Calculated properties

When ordered Hg₀.₂₅Cd₀.₇₅S in No. 215 is calculated with full matrix elements in PBEsol, on HSE06's bands, the full-matrix-element electron mobility is 510 cm2/V·s.